DFT results

La4Ir3 [R-3m] was studied in r²SCAN, where its states at the Fermi level equals 0.40 per eV per atom.
Within r2SCAN+rVV10 with HSE06 band edges, V_{Mg} in HgMg₂Se₃ [Cc] (4a site (0.0, 0.25, 0.5), most favorable growth conditions for the defect) is found to have a formation energy with Fermi level in mid gap of 1.72 eV.
Pd₅Si [Cm] was studied in r²SCAN, where its permittivity at 633 nm (ε1) equals -7.2 and its permittivity at 633 nm (ε2) equals 17.
Within r2SCAN+U, MnMgCaO₄F [C2/c] is found to have a gap slope with pressure of 10.9 meV/GPa, a calculated gap slope with log volume of -0.97 eV, a calculated least direct gap slope with log volume of -1.14 eV, a log moment slope with log volume of 0.12 and a hydrostatic bulk modulus of 89.1 GPa.
GaCuSiTe₄ (100) [I4̄] (slab: large) was studied in the study of adsorption in HSE06+D4 (starting from r2SCAN+rVV10's structures), where its adsorption energy of CO by HSE06+D4 equals -0.77 eV.
Within PBEsol + spin-orbit coupling, CaSb₂ [P2₁/m] is found to have a superconducting temperature at other mu star (0.10) of 0.69 K and a superconducting temperature at other mu star (0.16) of 0.15 K.
Ga₃Ni₂Mg [Cmcm] was studied in r²SCAN, where its mean Bader charge (Mg) equals 1.56 e, its mean Bader charge (Ni) equals -0.79 e and its mean Bader charge (Ga) equals 0.01 e.
SbO₂F [Cc] was studied in r²SCAN, where its highest polar longitudinal frequency equals 919 cm-1.
As measured, PbSe (Fm-3m) has a static permittivity of 227 (rock-salt). rock salt PbSe [Fm3̄m] was studied in r²SCAN, where its mean static permittivity equals 172, its mean polar phonon equals 18 meV and its mean phonon equals 10 meV.
Within r2SCAN+rVV10, YbBrCl₂ [C2/m] is found to have a band centre from the valence band top (filled shells, Cl 3p) of -1.74 eV.
In5Bi3 [I4/mcm] was studied in r2SCAN+rVV10, where its bulk modulus equals 48 GPa.
Within r2SCAN+rVV10, Bi₅Ga₂In₅ [C2/m] is found to have a states at the Fermi level of 0.42 per eV per atom.
VMg₄SbAs₆ [Cm] (at the lattice parameters of Mg₄VPAs₆) was studied in r²SCAN (remark: doubtful: the gap is so narrow that the bands may be crossed or inverted), where its calculated band gap equals 0.1 eV.
Within r²SCAN, In₂Ir₁₂Si₇ [P6̄] is found to have a permittivity at 633 nm (ε1) of 4.8 and a permittivity at 633 nm (ε2) of 21.
Within r²SCAN, SrGeN₂ [C2/c] (at T = 600 K) is found to have a lattice thermal conductivity within one 100 nm grain (a) of 1.9 W/(m K), a lattice thermal conductivity within one 100 nm grain (b) of 1.9 W/(m K) and a lattice thermal conductivity within one 100 nm grain (c) of 1.1 W/(m K).
Ti6BSe2 [P-62m] was studied in r²SCAN, where its interband ε2 (0.5 eV) equals 66, its interband ε2 (0.75 eV) equals 41, its interband ε2 (1 eV) equals 34, its interband ε2 (1.25 eV) equals 37, its interband ε2 (1.5 eV) equals 32 and its interband ε2 (2 eV) equals 26.